Calculated properties

According to PBE+D3(BJ), SbI$_3$Cl$_2$F$_6$ (#2) has a unit cell volume (12 atoms) of 305.8 Å³.
At the r²SCAN level, Ti$_3$Si (#86) shows a cell volume of 523.8 Å³ and a number of atoms in the cell of 32.